Nb₃VS₆Se₂ (space group P3m1) / rVV10 (remark: doubtful: a missing or small moment may come from starting with too little spin, or none; another spin order may be lower) / net magnetic moment: 1.68 μB/formula unit
Tl₄CrI₆ (space group Cccm) / r²SCAN+U+rVV10 / net magnetic moment: 0.00 μB/formula unit
Sc₃TlB (space group Pm-3m) / LDA / net magnetic moment: 0.00 μB/formula unit
Sc3MgAg4 (space group P4/mmm) / r²SCAN / net magnetic moment: 0.00 μB/formula unit
Mn₂PBr (space group Cm) / GGA-PBEsol / net magnetic moment: 0.00 μB/formula unit
Hf₃Ti₃Cr₂N₈ (space group Immm) / r²SCAN (remark: another spin order may be lower) / net magnetic moment: 5.56 μB/formula unit
Ni₃Fe (space group P6₃/mmc) / LDA (VWN) / net magnetic moment: 4.56 μB/formula unit
CaB₃C₃ (space group R32) / r²SCAN / net magnetic moment: 0.00 μB/formula unit
rutile MnF2 (space group P42/mnm) / PBEsol+U (remark: not the ground state) / net magnetic moment: 5.00 μB/formula unit
CaCo₂B₂N (space group I4/mmm) / WC / net magnetic moment: 0.41 μB/formula unit
Co₃S₂ (space group R32) / r²SCAN / net magnetic moment: 0.00 μB/formula unit
ThI₂Cl₂ (space group I4₁md) / r²SCAN+rVV10 / net magnetic moment: 0.00 μB/formula unit
Zr₈Ru₂N₅ (space group P4/nmm) / r²SCAN / net magnetic moment: 0.00 μB/formula unit
Y₄Te₃Se₄ (space group C2/m) / r²SCAN+rVV10 / net magnetic moment: 0.00 μB/formula unit
La4YON4 (space group C2/m) / r²SCAN+rVV10 / net magnetic moment: 0.00 μB/formula unit
HfTiFe₂H₂ (space group Amm2) / GGA-PBEsol (remark: another spin order may be lower) / net magnetic moment: 0.52 μB/formula unit